Computed values

* CaZnH4 in I-42m: r²SCAN cell volume 140.2 Å³, number of formula units Z 2
* ordered W0.75Mo0.25 in R-3m: r²SCAN cell volume (hexagonal axes) 188.6 Å³, number of atoms in the cell 12
* Ni8CO in P4/mmm: GGA-PBEsol cell volume 101.0 Å³, number of atoms in the cell 10
* sudburyite (palladium antimonide): r²SCAN cell volume 82.52 Å³, number of atoms in the cell 4
* Sc2AsSe in R-3m: SevenNet-0 (machine-learned potential) cell volume (hexagonal axes, 12 atoms) 249.3 Å³, volume per atom 20.78 Å³
* GeGa2Se2Te2 in I-4m2: r²SCAN cell volume 346.7 Å³, number of atoms in the cell 14
* IrCu6Al in R-3m: LDA cell volume (hexagonal axes, 24 atoms) 282.3 Å³
* LaIrCoSi2 in I-4m2: r²SCAN cell volume (10 atoms) 169.2 Å³, volume per atom 16.92 Å³
* SrPb2Te3 in C2/m: MACE-MPA-0 (machine-learned potential) cell volume (12 atoms) 437.5 Å³
* BaSnS3 in C2/m: GGA-PBEsol cell volume (Z = 4) 501.8 Å³
* Sc12Co5Sb in Immm: r²SCAN cell volume (36 atoms) 700.9 Å³, volume per atom 19.47 Å³
* LiInP2Se6 in P-31c: r2SCAN+rVV10 cell volume 480.2 Å³, number of atoms in the cell 20
* ScAu2Sb in I4/mmm: r²SCAN cell volume (8 atoms) 159.3 Å³
* CuBe3AlO5 in R3m: GGA-PBEsol cell volume (hexagonal axes, Z = 3) 240.0 Å³
* Ba2NdFeO6 in Fm-3m: r2SCAN+U cell volume (Z = 4) 582.4 Å³, volume per atom 14.56 Å³
* Ag2PbMnCl6 in R-3: r²SCAN cell volume (hexagonal axes) 780.9 Å³, number of formula units Z 3, volume per atom 26.03 Å³
* BaMg2S3 in Immm: PET-OMat-S (machine-learned potential) cell volume (12 atoms) 282.5 Å³
* TaMoSe4 in P-6m2: optB86b-vdW cell volume (Z = 1) 127.0 Å³, volume per atom 21.17 Å³
* ordered W0.5Mo0.5S0.5Te1.5 in P3m1: rev-vdW-DF2 cell volume (6 atoms) 139.6 Å³
* In3AlN4 in Cm: GGA-PBEsol cell volume 225.9 Å³, number of atoms in the cell 16
* Rb4HgP2 in R-3m: PET-OMAD-S (machine-learned potential) cell volume (hexagonal axes) 815.1 Å³, number of atoms in the cell 21, volume per atom 38.81 Å³
* Lu2Mn13O16 in C2/m: r2SCAN+U cell volume 716.7 Å³, number of formula units Z 2, volume per atom 11.56 Å³
* MgSnBi2 in I-42d: LDA cell volume (Z = 4) 575.5 Å³, volume per atom 35.97 Å³
* Sn in Pm-3n: r²SCAN cell volume (8 atoms) 222.6 Å³, volume per atom 27.83 Å³
* PtCu2Ga in P4/mmm: HSE cell volume (Z = 1) 53.45 Å³
* rubidium tetrachloroaurate in C2/c: r2SCAN+rVV10 cell volume (Z = 4) 674.6 Å³
* Sn4Si5Ge in Imm2: HSE cell volume (20 atoms) 515.7 Å³, volume per atom 25.78 Å³
* CaMn2Co5 in R-3m: r²SCAN cell volume (hexagonal axes, 24 atoms) 362.6 Å³, volume per atom 15.11 Å³
* BiScS3 in R3c: r²SCAN cell volume (hexagonal axes) 720.0 Å³, number of formula units Z 6, volume per atom 24.00 Å³
* PdGa in Pm-3m: MS2 cell volume (Z = 1) 28.72 Å³, volume per atom 14.36 Å³
* MoCoGe in P-62m: GGA-PBEsol cell volume 118.2 Å³, number of formula units Z 3
* InGaAsSb in Pmn21: PET-OMat-S (machine-learned potential) cell volume 237.5 Å³, number of formula units Z 2, volume per atom 29.68 Å³